First-principles data

SevenNet-l3i5 (machine-learned potential) run on cesium lithium manganese chloride (Cs2LiMnCl6) (space group Fm-3m) finished: Hill-averaged shear modulus GH = 10.47 GPa, VRH Young's modulus = 27.46 GPa, C11 = 31.60 GPa, C12 = 20.48 GPa, C44 = 15.98 GPa, νH = 0.311
PET-MAD-S 1.6 (machine-learned potential) run on Na2CdSnCl6 (space group R3) finished: Hill-averaged shear modulus GH = 9.81 GPa, VRH Young's modulus = 26.39 GPa, C11 = 40.00 GPa, C12 = 21.74 GPa, C13 = 23.21 GPa, C33 = 39.20 GPa
MACE-MPA-0 (machine-learned potential) run on Ag2HgSiSeTe3 (space group Cm) finished: Hill-averaged shear modulus GH = 11.18 GPa, VRH Young's modulus = 30.32 GPa, νH = 0.356, polycrystalline longitudinal sound velocity = 2.881 km s⁻¹, transverse elastic wave velocity in the polycrystal = 1.363 km s⁻¹, elastic-constant Debye temperature TD = 145.0 K
PET-OMAD-S (machine-learned potential) run on intermetallic Pt2CuAl (space group Pmmm) finished: Hill-averaged shear modulus GH = 77.67 GPa, VRH Young's modulus = 206.5 GPa, νH = 0.330, polycrystalline longitudinal sound velocity = 4.565 km s⁻¹, transverse elastic wave velocity in the polycrystal = 2.302 km s⁻¹, elastic-constant Debye temperature TD = 321.8 K
DFT-PBEsol run on CdHg4Se3Te2 (space group Imm2) finished: Hill-averaged shear modulus GH = 13.71 GPa, VRH Young's modulus = 37.50 GPa, νH = 0.367, polycrystalline longitudinal sound velocity = 2.942 km s⁻¹, transverse elastic wave velocity in the polycrystal = 1.348 km s⁻¹, elastic-constant Debye temperature TD = 144.0 K
DFT-PBEsol run on AgBMgO3 (space group P-1) finished: Hill-averaged shear modulus GH = 37.03 GPa, VRH Young's modulus = 100.6 GPa, νH = 0.358, polycrystalline longitudinal sound velocity = 5.894 km s⁻¹, transverse elastic wave velocity in the polycrystal = 2.769 km s⁻¹
DFT-PBEsol run on Ba2O9Sn2SrTi (space group P-3m1) finished: Hill-averaged shear modulus GH = 99.96 GPa, VRH Young's modulus = 248.9 GPa, C11 = 296.7 GPa, C12 = 96.26 GPa, C13 = 96.64 GPa, C33 = 290.4 GPa
PET-MAD-S 1.6 (machine-learned potential) run on Hg3SeTe5Zn3 (space group P3m1) finished: Hill-averaged shear modulus GH = 17.24 GPa, VRH Young's modulus = 45.72 GPa, C11 = 64.38 GPa, C12 = 32.98 GPa, C13 = 28.27 GPa, C33 = 88.06 GPa
PET-MAD-S 1.6 (machine-learned potential) run on yttrium gallium nitride (YGaN2) (space group P2/m) finished: Hill-averaged shear modulus GH = 88.24 GPa, VRH Young's modulus = 226.7 GPa, νH = 0.284, polycrystalline longitudinal sound velocity = 6.781 km s⁻¹, transverse elastic wave velocity in the polycrystal = 3.721 km s⁻¹, elastic-constant Debye temperature TD = 537.1 K
GFN1-xTB (tight binding) run on intermetallic Ag7Al (space group Fm-3m) finished: Hill-averaged shear modulus GH = 20.01 GPa, VRH Young's modulus = 56.44 GPa, C11 = 120.4 GPa, C12 = 96.86 GPa, C44 = 28.58 GPa, νH = 0.410
PET-MAD-S 1.6 (machine-learned potential) run on Al4AsBiP2 (space group I-4) finished: Hill-averaged shear modulus GH = 38.40 GPa, VRH Young's modulus = 96.25 GPa, max. Γ phonon freq. (computed cell) = 411.2 cm^-1, alloy formation enthalpy from the I-42d parent compounds Al2PBi and Al2PAs = 28.21 meV/atom, νH = 0.253, polycrystalline longitudinal sound velocity = 5.400 km s⁻¹
SevenNet-l3i5+D3(BJ) (machine-learned potential) run on AuClI2Rb4 (space group P2/m) finished: Hill-averaged shear modulus GH = 5.02 GPa, VRH Young's modulus = 13.35 GPa, νH = 0.330, polycrystalline longitudinal sound velocity = 2.240 km s⁻¹, transverse elastic wave velocity in the polycrystal = 1.128 km s⁻¹, elastic-constant Debye temperature TD = 107.0 K
SevenNet-0 (machine-learned potential) run on NbSi2C3 (space group P3m1) finished: Hill-averaged shear modulus GH = 73.76 GPa, VRH Young's modulus = 197.7 GPa, C11 = 326.9 GPa, C12 = 139.3 GPa, C13 = 134.8 GPa, C33 = 392.8 GPa
MACE-MPA-0 (machine-learned potential) run on lanthanum platinum zinc silicide (LaPt2ZnSi2) (space group P-3m1) finished: Hill-averaged shear modulus GH = 28.36 GPa, VRH Young's modulus = 78.71 GPa, C11 = 202.9 GPa, C12 = 108.0 GPa, C13 = 78.95 GPa, C33 = 141.6 GPa
MACE-MPA-0 (machine-learned potential) run on BiHgOSe (space group C2) (remark: doubtful) finished: Hill-averaged shear modulus GH = 9.31 GPa, VRH Young's modulus = 24.96 GPa, νH = 0.340, polycrystalline longitudinal sound velocity = 2.152 km s⁻¹, transverse elastic wave velocity in the polycrystal = 1.059 km s⁻¹, elastic-constant Debye temperature TD = 120.7 K
PET-OMAD-S (machine-learned potential) run on hexagonal K3Sb finished: Hill-averaged shear modulus GH = 6.46 GPa, VRH Young's modulus = 16.50 GPa, C11 = 23.85 GPa, C12 = 10.70 GPa, C13 = 3.74 GPa, C33 = 27.23 GPa
DFT-PBEsol run on barium strontium calcium oxide (Ba4SrCaO6) (space group C2/m) finished: Hill-averaged shear modulus GH = 42.42 GPa, VRH Young's modulus = 108.4 GPa, max. Γ phonon freq. (computed cell) = 406.5 cm^-1, νH = 0.278, polycrystalline longitudinal sound velocity = 4.925 km s⁻¹, transverse elastic wave velocity in the polycrystal = 2.731 km s⁻¹
SevenNet-0 (machine-learned potential) run on Ba4C3F (space group Pm-3m) (remark: doubtful: the cell is unstable against strain in DFT) finished: Hill-averaged shear modulus GH = 18.07 GPa, VRH Young's modulus = 47.98 GPa, C11 = 68.80 GPa, C12 = 35.30 GPa, C44 = 19.00 GPa, νH = 0.328
PET-OMat-S (machine-learned potential) run on indium nickel bismuth antimonide (In4Ni4Bi3Sb) (space group P-43m) finished: Hill-averaged shear modulus GH = 28.63 GPa, VRH Young's modulus = 75.95 GPa, max. Γ phonon freq. (computed cell) = 159.3 cm^-1, alloy formation enthalpy from the F-43m parent compounds InNiSb and InNiBi = 2.962 meV/atom, νH = 0.326, polycrystalline longitudinal sound velocity = 3.488 km s⁻¹
PET-OMAD-S+D3(BJ) (machine-learned potential) run on In4ZrTe4 (space group P-1) finished: Hill-averaged shear modulus GH = 11.54 GPa, VRH Young's modulus = 31.25 GPa, νH = 0.354, polycrystalline longitudinal sound velocity = 2.691 km s⁻¹, transverse elastic wave velocity in the polycrystal = 1.278 km s⁻¹, elastic-constant Debye temperature TD = 141.5 K
MACE-MPA-0 (machine-learned potential) run on potassium strontium magnesium sulfide (K2SrMg2S4) (space group C2/m) finished: Hill-averaged shear modulus GH = 11.75 GPa, VRH Young's modulus = 29.87 GPa, νH = 0.272, polycrystalline longitudinal sound velocity = 4.074 km s⁻¹, transverse elastic wave velocity in the polycrystal = 2.281 km s⁻¹, elastic-constant Debye temperature TD = 248.9 K
SevenNet-l3i5 (machine-learned potential) run on Au2SbCuIn2 (space group P-4m2) finished: Hill-averaged shear modulus GH = 3.16 GPa, VRH Young's modulus = 9.34 GPa, C11 = 73.14 GPa, C12 = 71.03 GPa, C13 = 62.99 GPa, C33 = 77.94 GPa
EAM (force field) run on intermetallic Ta10PdPt (space group C2/m) finished: Hill-averaged shear modulus GH = 61.11 GPa, VRH Young's modulus = 165.2 GPa, max. Γ phonon freq. (computed cell) = 175.3 cm^-1, νH = 0.351, polycrystalline longitudinal sound velocity = 4.043 km s⁻¹, transverse elastic wave velocity in the polycrystal = 1.934 km s⁻¹